{"compound": "C12H2AgBr2N4", "space_group": "P-1", "method": "HSE06 + spin-orbit coupling", "intrinsic Seebeck coefficient along the least conductive principal axis at 300 K [uV/K]": 151, "intrinsic Seebeck coefficient along the least conductive principal axis at 600 K [uV/K]": 80, "intrinsic Seebeck coefficient along the least conductive principal axis at 900 K [uV/K]": 59}
{"compound": "FePt2(0 0 1) surface", "space_group": "No. 141", "system": "11.5 Å slab", "method": "HISS", "vacuum work function [eV]": 4.97}